Simulation summary

r²SCAN predicts that Sr15Ta8MoO24N8 (P1) has a unit cell volume of 827.1 Å³, a number of atoms in the cell of 56 and a volume per atom of 14.77 Å³.
r²SCAN predicts that Sc2ZrN2 (R-3m) has a unit-cell volume (hexagonal axes) of 216.9 Å³, a number of atoms in the cell of 15 and a volume per atom of 14.46 Å³.
r²SCAN predicts that WNiB (Pnma) has a volume of the unit cell of 122.6 Å³ and a number of formula units Z of 4.
r2SCAN+rVV10 predicts that KFe2Se3 (Cmcm) has a unit cell volume of 600.0 Å³ and a number of formula units Z of 4.
PET-OMat-S+D3(BJ) (machine-learned potential) predicts that NdO2 (C2/m) has a conventional cell volume of 174.1 Å³ and a number of formula units Z of 4.
PBE predicts that WAlN2 (P3m1) has a volume of the conventional unit cell (Z = 4) of 156.2 Å³.
r²SCAN predicts that Cs3RbK2F6 (C2/m) has a volume of the unit cell of 561.4 Å³ and a number of atoms in the cell of 24.
LDA predicts that LiCNS (R3m) has a conventional cell volume (hexagonal axes, Z = 3) of 225.3 Å³ and a volume per atom of 18.78 Å³.
WC gives CaRuAl2 (P4/mmm) a volume of the unit cell of 71.87 Å³ and a number of formula units Z of 1.
r²SCAN gives Hf3NiPd3As4 (Pm) a cell volume of 192.3 Å³, a number of formula units Z of 1 and a volume per atom of 17.48 Å³.
r²SCAN predicts that Mg3PtAu2 (P4/mmm) has a unit cell volume (6 atoms) of 100.8 Å³.
PBEsol predicts that NiSn2Bi (P21/m) has a cell volume of 177.1 Å³, a number of atoms in the cell of 8 and a volume per atom of 22.14 Å³.